Calculations on Mg16Sc6Co7 (Fm-3m) with GGA-PBE yield a magnetic moment of 0.00 μB per formula unit.

With r²SCAN, we obtain for Al3 Ni2 Pd1 Zr3 (#189) a total magnetic moment per formula unit of 0.00 μB.

With GGA-PBEsol, we obtain for Fe3 Ga2 (#166) a net moment per formula unit of 5.41 μB.

With PW91, we obtain for O4 V1 W1 (#65) a total spin moment per formula unit of 2.15 μB.

Calculations on Mo1 N2 (#166) with r²SCAN+rVV10 yield a net moment of 0.00 μB/formula unit.

Calculations on PtNi (R-3m) with PBEsol+SOC yield a magnetic moment per formula unit of 0.96 μB.

With PBEsol+SOC, we obtain for Ca3 Cu2 Fe1 O6 (#12) (remark: another spin order may be lower) a total magnetic moment per formula unit of 3.38 μB.

Calculations on Nb7 Zn6 (#166) with r²SCAN yield a magnetic moment of 0.00 μB per formula unit.

Calculations on Ag2 Ge1 Te4 Tl2 (#72) with r²SCAN yield a magnetic moment per formula unit of 0.00 μB.

Calculations on Ga2 Lu1 O14 Sb2 Sc1 Y2 (#12) with r²SCAN yield a net moment m per formula unit of 0.00 μ_B.

With GGA-PBEsol, we obtain for Co1 Ni1 Sc1 Si2 (#119) (remark: the magnetic order is undecided) a total spin moment of 0.00 μB/formula unit.

With r²SCAN, we obtain for Hf1 Mg1 N2 (#141) a magnetic moment per formula unit of 0.00 μB.

Calculations on Cd3 Mg4 Mn1 S4 Te4 (#8) with TASK (remark: another spin order may be lower) yield a net moment per formula unit of 5.00 μB.

Calculations on B6 Ba1 Ni12 (#166) with GGA-PBE yield a total magnetic moment per formula unit of 0.00 μB.

Calculations on Br3 Cl3 Cs2 Ge2 (#156) with r²SCAN+rVV10 yield a total magnetic moment of 0.00 μB/formula unit.

With r²SCAN+rVV10, we obtain for Re1 Se2 Tl1 (#146) a total spin moment per formula unit of 0.00 μB.

Calculations on CaReH8 (Imm2) with r²SCAN yield a total spin moment per formula unit of 0.00 μB.

Calculations on Rb3CuCl5 (C2/c) with r²SCAN+rVV10 (remark: the magnetic order is undecided) yield a total spin moment per formula unit of 1.00 μB.

Calculations on Cs2Ag2TeS (Pmma) with HSE06+D3 yield a magnetic moment per formula unit of 0.00 μB.

With rVV10, we obtain for NiGa2S4 (C2/m) a total spin moment per formula unit of 0.00 μB.

With HSE06+D3, we obtain for F2 Li3 Na3 Te2 (#166) a total spin moment of 0.00 μB per formula unit.

Calculations on Cu2 Mo1 O5 (#12) with r²SCAN yield a magnetic moment of 0.00 μB per formula unit.

Calculations on antiperovskite Mn₃PdN (#221) with r²SCAN yield a total spin moment per formula unit of 0.00 μB.

Calculations on Bi23 Se24 Tc1 Te24 (#8) with r²SCAN+rVV10 yield a total magnetic moment of 2.86 μB per formula unit.